First-principles data

La3O9Re2 (space group #2)
functional: r2SCAN meta-GGA
bulk modulus B_0: 144 GPa

BCuTi (space group #164)
functional: DFT (PBEsol)
bulk modulus B_0: 164 GPa